First-principles data

1. tetragonal AgCd2AlSe4 [I-42m]: r2SCAN+rVV10 K_0 57 GPa
2. monoclinic CsNH2SO3 (cesium sulfamate) [P21/c]: r2SCAN hole mass along the b-axis 6.2 m₀, hole effective mass at 2 degrees from the crystallographic c direction 7.2 m₀
3. orthorhombic Nd3Ru2Ge2 [Pbcm]: r2SCAN electron occupation of the 5d subshell per neodymium atom 2.1, Nd 5d-band center vs. E_F (occupied states) -2.12 eV, electron occupation of the 4d subshell per ruthenium atom 7.5, Ru 4d-band center vs. E_F (occupied states) -1.92 eV, electron occupation of the 4s subshell per germanium atom 1.3, Ge 4s-band center vs. E_F (occupied states) -8.68 eV
4. tetragonal Nd3In4Ge [I4/mcm]: Meep, on r2SCAN contrast of the reticle's dense line/space pattern 92.3 %, mask ΔBF between two pitches 14.7 nm
5. hexagonal ErMn6Ge6 [P6/mmm]: r2SCAN principal component of the electric field gradient at the manganese site -4.33 ×10²¹ V/m², asymmetry parameter η of the Mn EFG tensor 0.72, Mn quadrupolar coupling constant C_Q (absolute value) 34.6 MHz, highest pure quadrupole resonance frequency of manganese 9.59 MHz
6. trigonal InGa2AsSb2 [P3m1]: r2SCAN+SOC density of states within about 0.2 eV of the Fermi energy 0.040 states/eV per atom
7. AlH3 [Fd-3m]: r2SCAN formation energy relative to the convex hull 10 meV per atom, atomization energy per atom 2.71 eV atom⁻¹, calculated density 1.09 g/cm3; vs measured: AlH3 (R-3c): cohesive energy = 2.67 eV per atom, density = 1.48 g/cm³
8. amorphous La58Al42 oxide: r2SCAN+rVV10 (remark: a learned potential made the glass) average Z*(Al) 2.63 e, average Z*(La) 4.00 e, average Z*(O) -2.28 e
9. orthorhombic ordered W0.5Mo0.5 [Amm2], neutral vacancy on the Mo sublattice (site 1 of 3), 36-atom cell, Mo-rich: PET-OMAD-S (machine-learned potential) defect formation enthalpy ΔH_f 3.3 eV
10. La3Pd2Zn9 [Immm]: r2SCAN electronic density of states at the Fermi level N(E_F) 0.46 per eV per atom
11. Ni (nickel): r2SCAN longitudinal sound speed 6.27 km s⁻¹, S-wave velocity V_S 3.42 km s⁻¹, Debye temperature 513 K; vs measured: longitudinal speed of sound = 5630 m/s (from measured elastic properties), transverse speed of sound = 2.96 km/s (293 K, isotropic solid), Debye temperature = 390 K (fcc)
12. CoFe3V2(PO4)6 [P1]: r2SCAN+U elastic tensor component C24 -18.1 GPa, elastic tensor component C25 -2.6 GPa, elastic tensor component C26 -26.2 GPa, elastic tensor component C34 -11.9 GPa, elastic tensor component C35 -24.7 GPa, elastic tensor component C36 -4.8 GPa
13. rhombohedral CuAlO2(01-12) with a CrB(010) overlayer: r2SCAN+rVV10 minimum interfacial distance 1.98 Å, interface dipole Δ 0.598 eV
14. monoclinic Ba2SiSe4 [P21/m], vacancy on the Ba sublattice, site 2e at 0.3 0.25 0.58: r2SCAN+rVV10 with HSE06 band edges unpaired electron count at charge +1 1, unpaired electron count at charge 0 0.00, unpaired electron count at charge -1 1, unpaired electron count at charge -2 0.00
15. Ca3Ga3NbSi2O14 [P321]: r2SCAN mean atomic volume 12 Å³ per atom
16. Ba2Ni2ClF7 [P21/m]: r2SCAN+U Ba-projected mean phonon frequency 99 cm⁻¹, Ni-projected mean phonon frequency 229 cm⁻¹, Cl-projected mean phonon frequency 169 cm⁻¹, F-projected mean phonon frequency 269 cm⁻¹